DFT results

La3MgPd2 [P4/mmm] by r²SCAN => ρ × λ (worst axis) 17.4 ×10⁻¹⁶ Ω m²
Ag2PdCa [#63] by r²SCAN => ρ × λ (worst axis) 21.6 ×10⁻¹⁶ Ω m²
FeMnB2 [#31] by r²SCAN => ρ × λ (worst axis) 17.8 ×10⁻¹⁶ Ω m², spin polarization of the current 1 %
AgLa2As [#63] by r2SCAN+rVV10 => ρ × λ (worst axis) 82.2 ×10⁻¹⁶ Ω m², spin polarization of the current -29 %
In5Ru2Hf4 [#10] by r²SCAN => ρ × λ (worst axis) 26.7 ×10⁻¹⁶ Ω m²
ZnCuRhSc [#119] by r²SCAN => ρ × λ (worst axis) 24.0 ×10⁻¹⁶ Ω m²
Y3Mg3Ag2Al [P-62m] by r²SCAN => ρ × λ (worst axis) 23.5 ×10⁻¹⁶ Ω m²
BaAg2Zn3 [P6/mmm] by r²SCAN => ρ × λ (worst axis) 16.3 ×10⁻¹⁶ Ω m²
Pd6ZrY [#123] by r²SCAN => ρ × λ (worst axis) 25.0 ×10⁻¹⁶ Ω m²
Cu3La2Si3 [#38] by r²SCAN => ρ × λ (worst axis) 34.1 ×10⁻¹⁶ Ω m²
AgNb3 [#65] by r²SCAN => ρ × λ (worst axis) 18.6 ×10⁻¹⁶ Ω m²
InRuTi2 [#123] by r²SCAN => ρ × λ (worst axis) 15.0 ×10⁻¹⁶ Ω m²
Sc6Rh5Ga [Immm] by r²SCAN => ρ × λ (worst axis) 22.2 ×10⁻¹⁶ Ω m²
Ni4Co3Fe2 [#12] by r²SCAN => ρ × λ (worst axis) 11.9 ×10⁻¹⁶ Ω m², spin polarization of the current 84 %
YIrBi [P-62m] by r²SCAN => ρ × λ (worst axis) 55.6 ×10⁻¹⁶ Ω m²
TiCr2Te4 [#8] by r²SCAN => ρ × λ (worst axis) 112 ×10⁻¹⁶ Ω m², spin polarization of the current 100 %